Computed values

With r2SCAN+SOC, we obtain for In3Al2As3Sb2 (R3m) a unit-cell volume (hexagonal axes) of 863.7 Å³, a number of atoms in the cell of 30 and a volume per atom of 28.79 Å³. With optB88-vdW, we obtain for ZrNbN2 (P4/mmm) (remark: doubtful: the pseudopotential, basis or grid may have caused an error) a unit cell volume of 46.34 Å³ and a number of formula units Z of 1. With DFT (PBE), we obtain for CoNi2Si6 (P-3m1, #164) a cell volume of 118.0 Å³ and a number of atoms in the cell of 9. Calculations on V5Ge3 (I4/mcm, #140) with optB86b-vdW yield a unit cell volume of 435.2 Å³ and a number of formula units Z of 4. With DFT (r2SCAN), we obtain for LaAlTa2O8 (Cmmm, #65) a conventional cell volume (24 atoms) of 298.9 Å³ and a volume per atom of 12.46 Å³. Calculations on PbHgSTe (Pmm2, #25) with DFT (PBEsol) yield a volume of the unit cell of 115.8 Å³ and a number of atoms in the cell of 4. With optB88-vdW, we obtain for TaSTe (P-6m2, #187) a cell volume V (6 atoms) of 141.9 Å³. With DFT (r2SCAN), we obtain for ScHfIr2 (P4/mmm, #123) a volume of the conventional unit cell of 68.25 Å³, a number of atoms in the cell of 4 and a volume per atom of 17.06 Å³.